DFT results

With r²SCAN, we obtain for Li4CuAsBrCl (Imm2, no. 44) a conventional cell volume (16 atoms) of 354.0 Å³ and a volume per atom of 22.12 Å³.

Calculations on Ba4AuZn (P4/mmm, no. 123) with r²SCAN+rVV10 yield a cell volume (6 atoms) of 250.0 Å³.

With GGA-PBEsol, we obtain for MgSnO2 (P-4m2, no. 115) a volume of the conventional unit cell of 61.09 Å³, a number of atoms in the cell of 4 and a volume per atom of 15.27 Å³.

With GGA-PBEsol, we obtain for Zr4N3 (I4/mmm, no. 139) a cell volume of 189.5 Å³ and a number of formula units Z of 2.

Calculations on bismuth(III) oxide (Bi2O3) (P4/nmm, no. 129) with r²SCAN+D4 yield a unit cell volume (10 atoms) of 166.5 Å³.

Calculations on TiMoC2 (R-3m, no. 166) with r²SCAN yield a unit-cell volume (hexagonal axes, Z = 3) of 122.0 Å³.

Calculations on CaCuAl4 (Cmcm, no. 63) with r²SCAN yield a conventional cell volume (Z = 4) of 428.9 Å³.

Calculations on NaAlGeO4 (P2/m, no. 10) with r²SCAN+rVV10 yield a conventional cell volume (14 atoms) of 140.3 Å³.